{"formula": "NaLaCd4P4", "sg": "P2/m", "xc": "SevenNet-0 (machine-learned potential)", "volume of the conventional unit cell (10 atoms) [Å³]": 233.0}